First-principles data

formula	symmetry	case	theory	work function [eV]
InTe	P63/mmc	(20-21) surface	r2SCAN+rVV10	4.50
YZrRu2(110)	P4/mmm	-	PBEsol	3.86
LaMgNiSn2	P4/nmm	(001) surface, ending in Sn over La	r2SCAN	4.50
Ba2CaSi2O6(01-15)	R-3m	outermost layer BaO, subsurface SiO2	r2SCAN	3.02
TiMoSi(001)	Pnma	t_film = 12.0 Å	PBEsol	4.53
Sr3In4Pb(001)	Cmcm	outermost layer Sr, subsurface In	r2SCAN	2.95
inverse Heusler Fe2CoSi(110)	F-43m	t_film = 7.8 Å	BEEF-vdW	5.03
ZrTaSb(110)	I4/mmm	outermost layer ZrSb, subsurface Ta	r2SCAN	3.89
BaNiSi(100)	P4/nmm	t_film = 8.0 Å	r2SCAN	2.75
CuMg7O8(101)	P4/mmm	outermost layer CuMgO2, subsurface Mg2O2	r2SCAN	4.50
Sc3FeSi3(001)	C2/m	outermost layer ScSi, subsurface Sc	r2SCAN	3.65
ScPdAuAg(100)	I-4m2	t_film = 4.0 Å	r2SCAN	4.42
MnIr4	I4/m	(101) surface, ending in Ir over Ir, Ir and Ir	r2SCAN	5.16
Gd3Co2Ge4(001)	C2/m	outermost layer Ge, subsurface Gd	r2SCAN	4.18
NbPt2Zn(100)	P4/mmm	outermost layer 2 Pt, subsurface NbZn	r2SCAN	5.02
Er2Ru3Ge5(101)	Ibam	outermost layer Ru, subsurface Ge	r2SCAN	4.18